| formula | space group | method | result |
|---|---|---|---|
| HgTe | Pmmn | Stillinger-Weber (force field) | unit cell volume (12 atoms) 464.6 Å³; volume per atom 38.72 Å³ |
| Ti2BN | P63/mmc | r²SCAN | unit cell volume 163.2 Å³; number of formula units Z 4 |
| Sc2SnTe4 | C2/m | r²SCAN+rVV10 | unit cell volume (Z = 2) 445.1 Å³; volume per atom 31.79 Å³ |
| In2TeS4 | I4/m | r²SCAN+rVV10 | unit cell volume (14 atoms) 357.7 Å³ |